DFT results

trigonal TlNi₃ScHf₃Te₈ (P3m1) was studied in Boltzmann equation in the hybrid HSE06+D3 (remark: without scattering by electrons), where its average lattice thermal conductivity at 300 K (HSE06) equals 3.26 W/mK.